First-principles data

When HfIn5Pt [No. 123] is calculated with HISS, the lowest optical phonon at the zone centre (negative if imaginary) is 59.79 cm⁻¹.
We ran HSE on MoNbPtTi [No. 216] (on the lattice of TiNbMoCo) and found that its lowest optical phonon at the zone centre (negative if imaginary) is 168.1 cm⁻¹.